DFT results

RPBE run on Hf3TaC4(100) surface [Pm-3m], slab: large finished: adsorption energy of H by RPBE = -0.12 eV